Calculated properties

AlBaGaSe₄ in P4/nbm, no. 125; r2SCAN+rVV10; upper limit of the phonon spectrum 411 cm-1; highest LO phonon frequency at Γ 411 cm-1; centroid of the phonon DOS 163 cm-1; Debye temperature θ_D from the average phonon frequency 312 K; largest phonon band gap 62 cm-1; zero-point vibrational energy (ZPVE) 30.3 meV atom⁻¹
CeO₃Sr in Pnma, no. 62; r2SCAN meta-GGA; upper limit of the phonon spectrum 657 cm-1; centroid of the phonon DOS 247 cm-1; Debye temperature θ_D from the average phonon frequency 475 K; largest phonon band gap 169 cm-1; zero-point vibrational energy (ZPVE) 46.0 meV atom⁻¹; constant-volume specific heat (Cv, 298 K) 0.393 J g⁻¹ K⁻¹
Ba5Bi3O in I4/mcm; r2SCAN+rVV10 (remark: may be too low, without LO-TO splitting); upper limit of the phonon spectrum 339 cm-1
InLaS₃ in P2₁/m, no. 11; r2SCAN+rVV10; upper limit of the phonon spectrum 382 cm-1; highest LO phonon frequency at Γ 382 cm-1; centroid of the phonon DOS 176 cm-1; Debye temperature θ_D from the average phonon frequency 338 K; largest phonon band gap 0 cm-1; zero-point vibrational energy (ZPVE) 32.8 meV atom⁻¹
HN₂P in P2/c, no. 13; r2SCAN meta-GGA; upper limit of the phonon spectrum 3495 cm-1; highest LO phonon frequency at Γ 3495 cm-1; centroid of the phonon DOS 895 cm-1; Debye temperature θ_D from the average phonon frequency 1716 K; largest phonon band gap 2009 cm-1; zero-point vibrational energy (ZPVE) 166.4 meV atom⁻¹
ZrIrBi in F-43m; r2SCAN meta-GGA; upper limit of the phonon spectrum 214 cm-1; highest LO phonon frequency at Γ 201 cm-1; centroid of the phonon DOS 139 cm-1; Debye temperature θ_D from the average phonon frequency 267 K; largest phonon band gap 20 cm-1; zero-point vibrational energy (ZPVE) 25.8 meV atom⁻¹
ZnV3O8 in Iba2; r2SCAN+U; upper limit of the phonon spectrum 1015 cm-1; centroid of the phonon DOS 404 cm-1; Debye temperature θ_D from the average phonon frequency 774 K; largest phonon band gap 46 cm-1; zero-point vibrational energy (ZPVE) 75.1 meV atom⁻¹; constant-volume specific heat (Cv, 298 K) 0.628 J g⁻¹ K⁻¹
AlLa₃S₆ in Cmc2₁, no. 36; r2SCAN+rVV10; upper limit of the phonon spectrum 467 cm-1; highest LO phonon frequency at Γ 467 cm-1; centroid of the phonon DOS 202 cm-1; Debye temperature θ_D from the average phonon frequency 387 K; largest phonon band gap 48 cm-1; zero-point vibrational energy (ZPVE) 37.6 meV atom⁻¹
F₂O₄RbSSb in Pna2₁, no. 33; r2SCAN meta-GGA; upper limit of the phonon spectrum 1252 cm-1; highest LO phonon frequency at Γ 1252 cm-1; centroid of the phonon DOS 375 cm-1; Debye temperature θ_D from the average phonon frequency 718 K; largest phonon band gap 289 cm-1; zero-point vibrational energy (ZPVE) 69.7 meV atom⁻¹
PdF2 in Pa-3; r2SCAN meta-GGA; upper limit of the phonon spectrum 455 cm-1; highest LO phonon frequency at Γ 455 cm-1; centroid of the phonon DOS 244 cm-1; Debye temperature θ_D from the average phonon frequency 468 K; largest phonon band gap 45 cm-1; zero-point vibrational energy (ZPVE) 45.3 meV atom⁻¹
C₇H₅N in Pc, no. 7; r2SCAN+rVV10; upper limit of the phonon spectrum 3278 cm-1; highest LO phonon frequency at Γ 3278 cm-1; centroid of the phonon DOS 1111 cm-1; Debye temperature θ_D from the average phonon frequency 2131 K; largest phonon band gap 967 cm-1; zero-point vibrational energy (ZPVE) 206.6 meV atom⁻¹
Ta2Ru3Sn2 in R3m; r2SCAN meta-GGA; upper limit of the phonon spectrum 279 cm-1; highest LO phonon frequency at Γ 279 cm-1; centroid of the phonon DOS 168 cm-1; Debye temperature θ_D from the average phonon frequency 322 K; largest phonon band gap 0 cm-1; zero-point vibrational energy (ZPVE) 31.2 meV atom⁻¹
Ba2YAlO5 in P21/c; r2SCAN meta-GGA; upper limit of the phonon spectrum 813 cm-1; highest LO phonon frequency at Γ 810 cm-1; centroid of the phonon DOS 305 cm-1; Debye temperature θ_D from the average phonon frequency 585 K; largest phonon band gap 43 cm-1; zero-point vibrational energy (ZPVE) 56.8 meV atom⁻¹
O₃V₂ in P1̄, no. 2; r2SCAN+U; upper limit of the phonon spectrum 766 cm-1; highest LO phonon frequency at Γ 753 cm-1; centroid of the phonon DOS 384 cm-1; Debye temperature θ_D from the average phonon frequency 737 K; largest phonon band gap 0 cm-1; zero-point vibrational energy (ZPVE) 71.4 meV atom⁻¹ [expt.: O3V2 (phase not stated): Debye temperature 610 K (150 to 273 K, calorimetric)]
Al₄GeO₈ in C2/m, no. 12; r2SCAN meta-GGA; upper limit of the phonon spectrum 947 cm-1; highest LO phonon frequency at Γ 947 cm-1; centroid of the phonon DOS 489 cm-1; Debye temperature θ_D from the average phonon frequency 937 K; largest phonon band gap 0 cm-1; zero-point vibrational energy (ZPVE) 90.9 meV atom⁻¹
DyRbS₂ in R3̄m, no. 166; r2SCAN+rVV10; upper limit of the phonon spectrum 297 cm-1; highest LO phonon frequency at Γ 297 cm-1; centroid of the phonon DOS 160 cm-1; Debye temperature θ_D from the average phonon frequency 307 K; largest phonon band gap 31 cm-1; zero-point vibrational energy (ZPVE) 29.7 meV atom⁻¹
Sr3W2O9 in C2/c; r2SCAN meta-GGA; upper limit of the phonon spectrum 897 cm-1; highest LO phonon frequency at Γ 897 cm-1; centroid of the phonon DOS 334 cm-1; Debye temperature θ_D from the average phonon frequency 641 K; largest phonon band gap 87 cm-1; zero-point vibrational energy (ZPVE) 62.2 meV atom⁻¹
MgO₃Zn₂ in Imm2, no. 44; r2SCAN meta-GGA; upper limit of the phonon spectrum 638 cm-1; highest LO phonon frequency at Γ 638 cm-1; centroid of the phonon DOS 348 cm-1; Debye temperature θ_D from the average phonon frequency 668 K; largest phonon band gap 16 cm-1; zero-point vibrational energy (ZPVE) 64.8 meV atom⁻¹
GeMoO₅Sr in C2/c, no. 15; r2SCAN+U; upper limit of the phonon spectrum 831 cm-1; centroid of the phonon DOS 357 cm-1; Debye temperature θ_D from the average phonon frequency 685 K; largest phonon band gap 81 cm-1; zero-point vibrational energy (ZPVE) 66.4 meV atom⁻¹; constant-volume specific heat (Cv, 298 K) 0.454 J g⁻¹ K⁻¹
Tl2Sn2S3 in C2/c; r2SCAN+rVV10; upper limit of the phonon spectrum 300 cm-1; highest LO phonon frequency at Γ 300 cm-1; centroid of the phonon DOS 124 cm-1; Debye temperature θ_D from the average phonon frequency 238 K; largest phonon band gap 15 cm-1; zero-point vibrational energy (ZPVE) 23.1 meV atom⁻¹
Ba₃SSe₂ in P3̄m1, no. 164; r2SCAN+rVV10; upper limit of the phonon spectrum 235 cm-1; highest LO phonon frequency at Γ 235 cm-1; centroid of the phonon DOS 110 cm-1; Debye temperature θ_D from the average phonon frequency 210 K; largest phonon band gap 0 cm-1; zero-point vibrational energy (ZPVE) 20.4 meV atom⁻¹